DFT results

Task: estimate the HSE06 result for CdHg$_2$Te$_2$S [Cmc2$_1$, #36] (temperature: 300).
Answer: maximum directional lattice thermal conductivity κ$_{lat}$ at T = 300 K (BTE with HSE06 force constants) 1.09 W m⁻¹ K⁻¹, orientation-averaged phonon thermal conductivity at 300 K excluding phonon-isotope scattering (BTE with the HSE06 hybrid functional) 0.97 W m⁻¹ K⁻¹, fractional four-phonon scattering rate Γ$_4$/Γ$_{tot}$ of heat-carrying phonons at 300 K from the HSE06 Boltzmann transport equation (BTE) 32.9 %, phonon MFP at 50% of cumulative κ$_L$ at 300 K from the HSE06 Boltzmann transport equation 72.0 nm, κ$_L$ along a at 300 K (HSE06, BTE) 0.94 W m⁻¹ K⁻¹ and κ$_L$ along b at 300 K (BTE, HSE06) 0.88 W m⁻¹ K⁻¹

Task: estimate the HSE06 result for MnGa$_2$S$_4$ (manganese thiogallate) [I-4, #82] (temperature: 300) (remark: without scattering by spins).
Answer: maximum directional lattice thermal conductivity κ$_{lat}$ at T = 300 K (BTE with HSE06 force constants) 14.80 W m⁻¹ K⁻¹, orientation-averaged phonon thermal conductivity at 300 K excluding phonon-isotope scattering (BTE with the HSE06 hybrid functional) 11.94 W m⁻¹ K⁻¹, κ$_L$ along a at 300 K (HSE06, BTE) 10.30 W m⁻¹ K⁻¹, κ$_L$ along b at 300 K (BTE, HSE06) 10.30 W m⁻¹ K⁻¹ and c-axis κ$_l$ at T = 300 K obtained by solving the BTE at the HSE06 level 14.80 W m⁻¹ K⁻¹